DFT results

Task: estimate the r2SCAN shifted to the HSE06 gap result for YbBi₂O₄I in P4/mmm.
Answer: long-wavelength refractive index 2.29, electronic dielectric constant 5.26, index of refraction n for 589 nm light 2.39, double refraction at long wavelengths 0.067, birefringence Δn at 589 nm 0.083 and E_onset (direct absorption, α = 1/μm) 3.27 eV

Task: estimate the r2SCAN with HSE06 band edges result for La_{Ba} in Ba₂CaWO₆ in I4/m (remark: further charges may be stable).
Answer: full width at half maximum of the emission band at 300 K for hole capture at charge 0 0.65 eV

Q: What does r²SCAN give for Ni₃Si₂ in Pnma?
A: The intraband plasma frequency is 4.06 eV, the square root of the mean-square Fermi velocity is 3.75 ×10⁵ m/s, the ρλ is 12.4 ×10⁻¹⁶ Ω m², the ħω_p,min is 3.11 eV, the Drude plasma energy (maximum over directions) is 5.04 eV and the ρλ along the most favorable axis is 8.94 ×10⁻¹⁶ Ω m².

Task: estimate the PBEsol+DMFT result for Ta₃Ru₃AgAl in Pmm2.
Answer: largest paramagnetic-state d-shell local moment at long times 0.141 Bohr magnetons, highest instantaneous on-site magnetic moment of the d electrons 1.561 Bohr magnetons and effective mass enhancement 1.123

Task: estimate the r2SCAN with HSE06 band edges result for Mg_{V} in CuMgVO₄ in Cmcm (remark: further charges may be stable).
Answer: E(-2/-3) - E_VBM 2.25 eV and E_CBM - E(-2/-3) 0.38 eV

Q: What does r²SCAN give for Sr₅Au₃ in I4/mcm?
A: The avg. Bader charge (Sr) is 1.20 e and the avg. Bader charge (Au) is -1.94 e.

Q: What does HSE06 + SOC give for η-Ta₂N₃?
A: The S_c (undoped, 300 K) is 12 μV/K, the S_c (undoped, 600 K) is 26 μV/K and the S_c (undoped, 900 K) is 44 μV/K.

Q: What does r²SCAN give for BaAu₂Zn₅ in Immm?
A: The 5p orbital population per Ba atom (occupied states) is 6.0, the centre of gravity of the occupied Ba 5p states with respect to the Fermi energy is -13.43 eV, the 5d orbital population per Au atom (occupied states) is 9.8, the centre of gravity of the occupied Au 5d states with respect to the Fermi energy is -4.95 eV, the 3d orbital population per Zn atom (occupied states) is 10 and the centre of gravity of the occupied Zn 3d states with respect to the Fermi energy is -7.43 eV.

Task: estimate the HSEsol result for Cs3AuPb4 in Pmmn.
Answer: total magnetic moment per atom 0.00 Bohr magnetons per atom

Task: estimate the r²SCAN result for Mg₄N₂S in Cmcm.
Answer: C44 83.8 GPa, C55 38.0 GPa and C66 31.6 GPa

Q: What does GGA-PBEsol give for MgLuNO in Pmma?
A: The min. optical phonon freq. at Γ (imag. as negative) is 79.33 cm⁻¹.

Q: What does r2SCAN+rVV10 give for cubic Na (100) grown on orthorhombic FeB (210)?
A: The W_sep is 1.35 J/m^2, the minimum atom–atom distance between film and substrate is 2.64 Å and the contact potential difference is -2.45 eV.

Task: estimate the r2SCAN+rVV10 result for trigonal SiTe₂ (0001) grown on orthorhombic WP₂ (111).
Answer: W_sep 1.09 J/m^2, minimum atom–atom distance between film and substrate 2.59 Å and contact potential difference 0.56 eV

Q: What does r²SCAN give for Ta₂V₃Sn in P6₃/mmc?
A: The avg. Bader charge (Ta) is 0.38 e, the avg. Bader charge (V) is 0.12 e and the avg. Bader charge (Sn) is -1.12 e.

Task: estimate the r2SCAN + SOC result for hole-type charge carriers in ordered MgTe₀.₈S₀.₂ in I4̄m2.
Answer: S (300 K, doping 1e+18 cm⁻³) 484 μV/K, S (300 K, doping 1e+19 cm⁻³) 294 μV/K, S (300 K, doping 1e+20 cm⁻³) 147 μV/K and S (300 K, doping 1e+21 cm⁻³) 57 μV/K

Q: What does r2SCAN+U give for TlIn2PuI6 in R3?
A: The total magnetic moment per atom is 0.50 Bohr magnetons per atom.

Q: What does r²SCAN give for AgTlTe in Pnma ((001) plane strained biaxially by +0.8%)?
A: The min. optical phonon freq. at Γ (imag. as negative) is 20.28 cm⁻¹.

Q: What does r²SCAN give for NiSi₂ on top of GaSb (100)?
A: The interface energy is 0.90 J/m^2.

Task: estimate the HSE result for the Li₅NbO₅ (110) surface in C2/m (terminated by half a layer of O over 2 Li, from the bulk band edges).
Answer: surface ionisation energy 6.62 eV

Q: What does r²SCAN give for the Mg₂HgSe₃ (010) surface in Cc?
A: The surface energy σ is 0.37 J/m^2.

Task: estimate the r2SCAN+rVV10 result for Hg₂O(NO₃) in P2₁/c.
Answer: ΔH_f -0.43 eV/atom

Q: What does r²SCAN give for Cs₂NaMn(CN)₆ in P2₁/c?
A: The shear modulus of elasticity is 7.1 GPa, the Young's modulus is 19.1 GPa, the Poisson ratio is 0.34, the theoretical density is 2.59 g/cm³, the B is 19.8 GPa and the A^U is 1.3.

Task: estimate the r²SCAN result for orthorhombic PtGe.
Answer: mean linear CTE at 300 K 11.9 ppm/K, mean coefficient of linear thermal expansion from 300 to 1000 K 12.3 ppm/K, direction-averaged linear thermal expansivity at 300 K from a full quasi-harmonic calculation 13.1 ppm/K, thermal expansivity due to electrons 0.1 ppm/K, thermodynamic Gruneisen parameter (300 K) 2.30 and thermal pressure coefficient γ_V at 300 K 5.6 MPa/K

Task: estimate the r²SCAN result for SrMg₂PtGa in I4mm.
Answer: C_abs/V of a small sphere in water (400–700 nm) 28 μm²/μm³ and C_abs/V of a small sphere in water (700–1350 nm) 5.4 μm²/μm³